{"formula": "ZrGa15Bi8P8", "sg": "C2", "xc": "r2SCAN+rVV10", "remark": "the magnetic order is undecided", "magnetic moment [μB/formula unit]": 0.98}
{"formula": "BaLa₂Te₃", "sg": "P3̄m1, trigonal", "xc": "r2SCAN+rVV10", "magnetic moment [μB/formula unit]": 0.00}